formula  symmetry  method  remark  result
Pd5SnP  P4/mmm  hybrid DFT (HSE06)  -  unit cell volume (Z = 1) 108.5 Å³
RbZr2HTe2  P4/mmm  DFT (r2SCAN)  -  unit cell volume (Z = 1) 160.9 Å³
Tl6Fe3Br14  P1  r2SCAN+U+rVV10  -  unit cell volume (23 atoms) 748.6 Å³
Ti2Sn3O10  No. 136  DFT-PBE  -  cell volume V (30 atoms) 354.3 Å³
B1 ScAs  -  DFT-PBE  -  conventional cell volume (8 atoms) 165.3 Å³
In3Sc2Os  No. 123  SevenNet-0 (machine-learned potential)  -  cell volume 132.2 Å³; number of formula units Z 1; volume per atom 22.03 Å³
Zn4S2SeTe  No. 38  SevenNet-0+D3(BJ) (machine-learned potential)  -  conventional cell volume 358.1 Å³; number of formula units Z 2; volume per atom 22.38 Å³
MgTl2Po2  No. 72  r2SCAN+rVV10  -  unit cell volume (20 atoms) 719.4 Å³
C14H14FNO2  No. 2  r2SCAN+rVV10  -  volume of the conventional unit cell 554.2 Å³; number of atoms in the cell 64
Ti2Ga2Al  No. 83  r2SCAN+rVV10  -  unit cell volume 154.2 Å³; number of atoms in the cell 10
Ba2TaSnO6  P4/mmm  DFT (r2SCAN)  -  cell volume 145.2 Å³; number of formula units Z 1
Na2YGaS4  No. 82  DFT-PBEsol  doubtful: it relaxed to a cell whose proportions differ from the given one's by over 8%  unit-cell volume (Z = 2) 406.1 Å³
ZrSnPtS6  No. 156  rVV10  -  cell volume V (9 atoms) 197.1 Å³
CdHg3MgTe5  No. 160  DFT (r2SCAN)  -  conventional cell volume (hexagonal axes) 1054 Å³; number of formula units Z 3
Ga4O5  No. 25  DFT (r2SCAN)  -  volume of the conventional unit cell (9 atoms) 137.2 Å³
Na2SrSbH  No. 123  DFT-PBEsol  -  conventional cell volume 116.3 Å³; number of atoms in the cell 5; volume per atom 23.25 Å³
Au9InSb2  No. 164  SOGGA11  -  unit cell volume 230.3 Å³; number of formula units Z 1
Mn3Cl8  No. 166  r2SCAN+rVV10  -  unit cell volume (hexagonal axes, 33 atoms) 745.1 Å³
Ra2ScNpO6  No. 225  r2SCAN+U  -  cell volume V 630.8 Å³; number of atoms in the cell 40
ε-Ti2N  P42/mnm  GFN1-xTB (tight binding)  -  volume of the conventional unit cell 74.02 Å³; number of atoms in the cell 6
BaSbBr  No. 62  r2SCAN+rVV10  -  unit cell volume 405.6 Å³; number of formula units Z 4
CuGeAsSe  No. 160  DFT-PBEsol  -  unit cell volume (hexagonal axes) 258.1 Å³; number of formula units Z 3; volume per atom 21.51 Å³
cubic SrTiO3  Pm-3m  PET-MAD-S 1.6 (machine-learned potential)  -  unit-cell volume (Z = 1) 59.58 Å³
S  No. 152  rSCAN  -  conventional cell volume 79.76 Å³; number of atoms in the cell 3
C24H18N6  No. 2  r2SCAN+rVV10  -  unit cell volume 458.4 Å³; number of atoms in the cell 48
Pt2Pb3Se3Te2  R-3m  DFT-PBEsol  -  unit-cell volume (hexagonal axes, 30 atoms) 747.0 Å³; volume per atom 24.90 Å³
In5Ga2P3As4  No. 160  DFT (r2SCAN)  -  unit cell volume (hexagonal axes, 42 atoms) 1080 Å³
α-GeTe  -  r2SCAN+rVV10  -  unit cell volume (hexagonal axes) 163.0 Å³; number of formula units Z 3
Au2CuAgIn4Te8  Amm2  DFT-PBEsol  -  cell volume V (Z = 2) 1022 Å³
TaZrInAl  P4mm  DFT (r2SCAN)  -  unit cell volume 76.53 Å³; number of formula units Z 1
CaMg15O16  Pmma  hybrid DFT (HSE06)  -  unit cell volume 612.5 Å³; number of atoms in the cell 64; volume per atom 9.570 Å³
Co3Ga  No. 139  r2SCAN+rVV10  -  unit-cell volume 91.49 Å³; number of atoms in the cell 8